{"compound": "trigonal LaPdSbO6", "space_group": "P312, no. 149", "system": "Mg atom occupying a La lattice site (MgLa)", "method": "HSE06", "remark": "further charges may be stable", "trap level E_t − E_v (+/0) [eV]": 0.24, "trap depth E_c − E_t (+/0) [eV]": 3.31, "trap level E_t − E_v (0/-) [eV]": 0.81, "trap depth E_c − E_t (0/-) [eV]": 2.74}
{"compound": "amorphous Al2O3", "system": "interstitial N, mean over sites", "method": "HSE06", "remark": "this method failed its lab check; a learned potential made the glass", "trap level E_t − E_v (2-/3-) [eV]": 3.55, "trap depth E_c − E_t (2-/3-) [eV]": 1.91, "trap level E_t − E_v (0/2-) [eV]": 3.04, "trap depth E_c − E_t (0/2-) [eV]": 2.43, "trap level E_t − E_v (-/3-) [eV]": 3.41, "trap depth E_c − E_t (-/3-) [eV]": 2.05}
{"compound": "dehydroxylated pyrophyllite (Al2Si4O11)", "space_group": "P-1", "system": "interstitial H", "method": "HSE06", "trap level E_t − E_v (+/-) [eV]": 3.95, "trap depth E_c − E_t (+/-) [eV]": 2.17}
{"compound": "Ag2GaBS4", "space_group": "I-4", "system": "Mg on Ga's site", "method": "r2SCAN with HSE06 band edges", "trap level E_t − E_v (0/-) [eV]": 0.14, "trap depth E_c − E_t (0/-) [eV]": 2.68}
{"compound": "orthorhombic magnesium hafnium oxide MgHf2O5", "space_group": "Cmcm, no. 63", "system": "O vacancy defect (VO), Wyckoff site 8f, x = 0, y = 0.05, z = 0.11", "method": "r2SCAN with HSE06 band edges", "remark": "further charges may be stable", "trap level E_t − E_v (-/2-) [eV]": 6.06, "trap depth E_c − E_t (-/2-) [eV]": 0.40}
{"compound": "zinc-blende SiGe", "space_group": "F-43m", "system": "Sn on Ge's site next to a vacancy of Ge, an ordered alloy", "method": "r2SCAN", "remark": "Sn_Ge–v_Ge(-1) can rearrange into a lower defect; Sn_Ge–v_Ge(-2) can rearrange into a lower defect", "trap level E_t − E_v (-/2-) [eV]": 0.76}
{"compound": "27R-carborundum", "system": "Al atom occupying a Si lattice site (AlSi), Wyck. 3a, frac. coords. 0 0 0.44", "experimental value": "SiC (4H, P63mc): defect level above the valence band 183 meV (for Al, acceptor); SiC (phase not stated): defect level above the valence band 0.275 eV (for Al, acceptor)", "method": "HSE06", "remark": "further charges may be stable", "trap level E_t − E_v (0/-) [eV]": 0.39, "trap depth E_c − E_t (0/-) [eV]": 2.53}
{"compound": "tetragonal scheelite bismuth orthovanadate", "space_group": "I4_1/a, no. 88", "system": "Pb atom occupying a Bi lattice site (Pb_Bi)", "method": "HSE06", "trap level E_t − E_v (+/-) [eV]": 0.82, "trap depth E_c − E_t (+/-) [eV]": 2.47}
{"compound": "β-gallia", "system": "complex of a Si atom occupying a Ga lattice site and a F atom occupying an O lattice site (SiGa–FO)", "method": "PBE0", "remark": "F_O–Si_Ga(0) has rearranged away from the named sites; at or just beyond a band edge in HSE06", "trap level E_t − E_v (2+/0) [eV]": 4.72, "trap depth E_c − E_t (2+/0) [eV]": 0.18}
{"compound": "wurtzite aluminium nitride", "system": "complex of a Zn atom occupying an Al lattice site and a S atom occupying a N lattice site (ZnAl–SN)", "method": "HSE06", "trap level E_t − E_v (+/0) [eV]": 0.33, "trap depth E_c − E_t (+/0) [eV]": 5.26}
{"compound": "monoclinic lithium orthoantimonate (Li3SbO4)", "space_group": "P2/c, no. 13", "system": "N atom occupying an O lattice site (NO), 4g site at (0.28, 0.4, 0.51)", "method": "r2SCAN with HSE06 band edges", "trap level E_t − E_v (+/0) [eV]": 1.11, "trap depth E_c − E_t (+/0) [eV]": 4.04, "trap level E_t − E_v (0/-) [eV]": 2.30, "trap depth E_c − E_t (0/-) [eV]": 2.85}
{"compound": "monoclinic magnesium beryllium telluride MgBe2Te3", "space_group": "Cc, no. 9", "system": "Te self-interstitial (Te_i)", "method": "HSE06", "trap level E_t − E_v (-/2-) [eV]": 2.17, "trap depth E_c − E_t (-/2-) [eV]": 0.58}
{"compound": "monoclinic hafnium dioxide", "space_group": "P2_1/c, no. 14", "system": "complex of a Sr atom occupying a Hf lattice site and a Ca atom occupying a Hf lattice site (SrHf–CaHf)", "method": "HSE06", "remark": "the host may rearrange around Ca_Hf–Sr_Hf(-1); the host may rearrange around Ca_Hf–Sr_Hf(-2)", "trap level E_t − E_v (-/2-) [eV]": 1.06, "trap depth E_c − E_t (-/2-) [eV]": 4.63}
{"compound": "monoclinic bismuth copper oxide BiCuO2", "space_group": "P2_1/m, no. 11", "system": "Bi vacancy defect (VBi)", "method": "HSE06", "remark": "further charges may be stable", "trap level E_t − E_v (-/2-) [eV]": 0.35, "trap depth E_c − E_t (-/2-) [eV]": 1.48, "trap level E_t − E_v (2-/3-) [eV]": 0.59, "trap depth E_c − E_t (2-/3-) [eV]": 1.24}
{"compound": "monoclinic barium magnesium fluoride Ba2Mg3F10", "space_group": "C2/m, no. 12", "system": "F self-interstitial (F_i)", "method": "HSE06", "trap level E_t − E_v (+/0) [eV]": 1.06, "trap depth E_c − E_t (+/0) [eV]": 8.43, "trap level E_t − E_v (0/-) [eV]": 1.77, "trap depth E_c − E_t (0/-) [eV]": 7.72}
{"compound": "chalcopyrite Ga2AsP", "space_group": "I-42d, no. 122", "system": "As vacancy defect (VAs)", "method": "HSE06", "remark": "further charges may be stable", "trap level E_t − E_v (3+/+) [eV]": 0.14, "trap depth E_c − E_t (3+/+) [eV]": 1.91, "trap level E_t − E_v (+/-) [eV]": 1.05, "trap depth E_c − E_t (+/-) [eV]": 1.00, "trap level E_t − E_v (-/2-) [eV]": 1.83, "trap depth E_c − E_t (-/2-) [eV]": 0.22}
{"compound": "tetragonal Ga2TeSe2", "space_group": "I4_1md, no. 109", "system": "Ga vacancy defect (VGa)", "method": "r2SCAN+rVV10 with HSE06 band edges", "trap level E_t − E_v (2-/3-) [eV]": 1.95, "trap depth E_c − E_t (2-/3-) [eV]": 0.58}
{"compound": "CdAlSbS", "space_group": "R3m", "system": "N on S's site", "method": "r2SCAN+rVV10 with HSE06 band edges", "trap level E_t − E_v (0/-) [eV]": 0.05, "trap depth E_c − E_t (0/-) [eV]": 0.99}
{"compound": "orthorhombic Hf3O3N2", "space_group": "Cmcm, no. 63", "system": "N vacancy defect (VN)", "method": "r2SCAN with HSE06 band edges", "remark": "further charges may be stable", "trap level E_t − E_v (0/-) [eV]": 3.96, "trap depth E_c − E_t (0/-) [eV]": 0.62, "trap level E_t − E_v (-/2-) [eV]": 4.26, "trap depth E_c − E_t (-/2-) [eV]": 0.31, "trap level E_t − E_v (2-/3-) [eV]": 4.50, "trap depth E_c − E_t (2-/3-) [eV]": 0.08}
{"compound": "In3GaO6", "space_group": "Ia-3", "system": "Mg on Ga's site", "method": "HSE06", "remark": "further charges may be stable", "trap level E_t − E_v (+/0) [eV]": 0.26, "trap depth E_c − E_t (+/0) [eV]": 2.48, "trap level E_t − E_v (0/-) [eV]": 0.53, "trap depth E_c − E_t (0/-) [eV]": 2.22}
{"compound": "low-pressure magnesium boronitride", "system": "H at an interstitial site (H_i)", "method": "DD-RSH-CAM", "trap level E_t − E_v (+/-) [eV]": 3.05, "trap depth E_c − E_t (+/-) [eV]": 0.49}
{"compound": "trigonal Hf2(CN2)N2", "space_group": "P-3m1, no. 164", "system": "N vacancy defect (VN), Wyckoff position 2d (1/3, 2/3, 0.61)", "method": "DD-RSH-CAM", "remark": "further charges may be stable", "trap level E_t − E_v (3+/2+) [eV]": 1.35, "trap depth E_c − E_t (3+/2+) [eV]": 2.64, "trap level E_t − E_v (2+/+) [eV]": 1.78, "trap depth E_c − E_t (2+/+) [eV]": 2.20, "trap level E_t − E_v (+/-) [eV]": 3.42, "trap depth E_c − E_t (+/-) [eV]": 0.56}
{"compound": "monoclinic ZnTi(BO3)2", "space_group": "P2_1/c, no. 14", "system": "Zn-on-Ti antisite (ZnTi)", "method": "r2SCAN with HSE06 band edges", "remark": "further charges may be stable", "trap level E_t − E_v (-/2-) [eV]": 1.70, "trap depth E_c − E_t (-/2-) [eV]": 2.68}
{"compound": "AgPbAsS3", "space_group": "P21/c", "system": "As vacancy", "method": "r2SCAN with HSE06 band edges", "trap level E_t − E_v (2+/+) [eV]": 0.16, "trap depth E_c − E_t (2+/+) [eV]": 1.93, "trap level E_t − E_v (+/-) [eV]": 1.12, "trap depth E_c − E_t (+/-) [eV]": 0.97, "trap level E_t − E_v (-/3-) [eV]": 1.24, "trap depth E_c − E_t (-/3-) [eV]": 0.85}
{"compound": "beta-trisilicon tetranitride", "system": "complex of a B atom occupying a Si lattice site and a B atom occupying a Si lattice site (BSi–BSi)", "method": "HSE06", "trap level E_t − E_v (-/2-) [eV]": 1.91, "trap depth E_c − E_t (-/2-) [eV]": 3.87}
{"compound": "orthorhombic barium aluminum fluoride Ba3AlF9", "space_group": "Pnma, no. 62", "system": "Ba self-interstitial (Ba_i)", "method": "r2SCAN with HSE06 band edges", "trap level E_t − E_v (2+/+) [eV]": 7.30, "trap depth E_c − E_t (2+/+) [eV]": 1.65}
{"compound": "orthorhombic tritantalum pentanitride", "system": "N vacancy defect (VN), Wyckoff site 8f, x = 0, y = 0.05, z = 0.12", "method": "HSE06", "trap level E_t − E_v (3+/+) [eV]": 1.94, "trap depth E_c − E_t (3+/+) [eV]": 0.30}
{"compound": "orthorhombic ZnGaON", "space_group": "Pca2_1, no. 29", "system": "O vacancy defect (VO)", "method": "r2SCAN with HSE06 band edges", "remark": "further charges may be stable", "trap level E_t − E_v (2+/0) [eV]": 1.21, "trap depth E_c − E_t (2+/0) [eV]": 1.47}
{"compound": "BaAg2O2", "space_group": "I41/amd", "system": "F on O's site", "method": "r2SCAN with HSE06 band edges", "trap level E_t − E_v (+/0) [eV]": 2.08, "trap depth E_c − E_t (+/0) [eV]": 0.98, "trap level E_t − E_v (0/-) [eV]": 2.14, "trap depth E_c − E_t (0/-) [eV]": 0.92}
{"compound": "orthorhombic Cu2SiSeS2", "space_group": "Imm2, no. 44", "system": "Cu vacancy defect (VCu)", "method": "DD-RSH-CAM", "trap level E_t − E_v (0/-) [eV]": 0.06, "trap depth E_c − E_t (0/-) [eV]": 1.60}
{"compound": "zinc-blende aluminum monophosphide", "system": "Al self-interstitial (Al_i)", "method": "DD-RSH-CAM", "trap level E_t − E_v (3+/2+) [eV]": 0.98, "trap depth E_c − E_t (3+/2+) [eV]": 1.53, "trap level E_t − E_v (2+/+) [eV]": 1.94, "trap depth E_c − E_t (2+/+) [eV]": 0.57, "trap level E_t − E_v (+/0) [eV]": 2.45, "trap depth E_c − E_t (+/0) [eV]": 0.05}
{"compound": "tetragonal Ba2ScO3F", "space_group": "I4mm, no. 107", "system": "O vacancy defect (VO), Wyckoff 4b, (x, y, z) = (0, 0.5, 0.14)", "method": "DD-RSH-CAM", "remark": "further charges may be stable", "trap level E_t − E_v (2+/+) [eV]": 3.82, "trap depth E_c − E_t (2+/+) [eV]": 2.68, "trap level E_t − E_v (+/0) [eV]": 4.89, "trap depth E_c − E_t (+/0) [eV]": 1.61}